Simulation summary

We ran r²SCAN+D4 on monoclinic europium oxysulfate (C2/c, #15) and found that its m_spin(Eu) is 5.97 Bohr magnetons and its m_spin(O) is 0.15 Bohr magnetons.